crystal & symmetry & theory & result \\
\hline
InGa₂P₃ & P6₃mc, no. 186 & SevenNet-l3i5+D3(BJ) (machine-learned potential) & unit cell volume (12 atoms) 263.0 Å³ \\
TiTaMo4 & F-43m & PET-OMAD-S (machine-learned potential) & cell volume (Z = 4) 395.4 Å³; volume per atom 16.48 Å³ \\